{"compound": "ZrRhPtIn", "space_group": "F-43m", "method": "DFT (r2SCAN)", "lightness in the CIE L*a*b* color space": 70, "a* value": 0.00, "CIELAB b*": -6, "chroma C*": 6}
{"compound": "Zr2CuSi4", "space_group": "Cmcm", "method": "DFT (r2SCAN)", "lightness in the CIE L*a*b* color space": 77, "a* value": 0.00, "CIELAB b*": 0.00, "chroma C*": 0.00}